Calculated properties

CsCuZrS<sub>3</sub> in Cmcm; LAK; unit-cell volume 596.6 Å³; number of atoms in the cell 24; volume per atom 24.86 Å³
Pd<sub>2</sub>Mg<sub>3</sub> in P-3m1; PET-MAD-S 1.6 (machine-learned potential); unit-cell volume 93.19 Å³; number of atoms in the cell 5
AgMg<sub>2</sub>InS<sub>4</sub> in Cm; DFT-r2SCAN; volume of the unit cell (Z = 2) 377.4 Å³
Al<sub>3</sub>InP<sub>4</sub> in Amm2; GFN1-xTB (tight binding); unit cell volume 363.5 Å³; number of formula units Z 2
HfTaC2 in Pmmn; DFT-PBEsol; cell volume (8 atoms) 92.17 Å³
Rb<sub>2</sub>Y<sub>2</sub>S<sub>3</sub> in R-3m; rev-vdW-DF2; unit-cell volume (hexagonal axes, Z = 3) 626.9 Å³
potassium azide (KN<sub>3</sub>) in Pa-3; r2SCAN+rVV10; unit cell volume (16 atoms) 298.4 Å³
CsNO2 in P42/ncm; DFT-r2SCAN; unit-cell volume 317.8 Å³; number of formula units Z 4
BaAg<sub>5</sub> in P6/mmm; PET-OMat-S (machine-learned potential); cell volume V (6 atoms) 141.1 Å³
CuIn<sub>3</sub>Se<sub>5</sub> in C222<sub>1</sub>; DFT-r2SCAN; unit-cell volume 981.0 Å³; number of atoms in the cell 36
SrGa<sub>6</sub> in P4/mmm; DFT-PBEsol; cell volume 142.6 Å³; number of formula units Z 1
LiAgF<sub>4</sub> in C2/c; DFT-r2SCAN; volume of the unit cell 287.3 Å³; number of atoms in the cell 24